DFT results

K2ZrIrO6 (Fm-3m); r2SCAN; cell volume per atom 12.9 Å³/atom
RbAgNpS₃ (Cmcm); r²SCAN+rVV10; electron band mass 4.40 m₀
MnCrSnO6 (P42nm); r²SCAN+U; upper limit of the phonon spectrum 793 cm-1; phonon band center 410 cm-1; Debye temperature from the mean lattice vibrational frequency 787 K; widest phononic band gap 8 cm-1; vibrational energy at 0 K 76.3 meV per atom; isochoric specific heat capacity (298 K) 0.500 J/(g K)
MgCdHgSe3 (Cm); PET-OMAD-S (machine-learned potential); lowest zone-center optical phonon frequency (negative if imaginary) 27.71 cm-1
RuAsTe (P2₁/c); r2SCAN; modulus of rigidity (G) 92.6 GPa; elastic modulus 225 GPa; negative ratio of transverse to axial strain 0.21; theoretical density 8.43 g/cm³; modulus of hydrostatic compression 130 GPa; universal anisotropic index 0.35; vs measured: density 8.58 g/cm³ (arsenopyrite type, 298 K, X-ray density)
Hf₃N₄ (R-3m); r2SCAN; convex hull distance ΔE_hull 79 meV per atom; cohesive energy 7.26 eV atom⁻¹; theoretical density 11.7 g/cm³; formation energy with SOC -1.791 eV atom⁻¹; vs measured: Hf3N4 (cubic (c-Hf3N4), I-43d): density 13.06 g/cm³
Pb2MgFeO6 (R3); r²SCAN+U; Fermi-level DOS including spin-orbit effects 0.04 per eV per atom
Sc₂HfZrO (P4/mmm); r2SCAN; imaginary part of the interband dielectric function at 3 eV 12; imaginary part of the interband dielectric function at 5 eV 6.7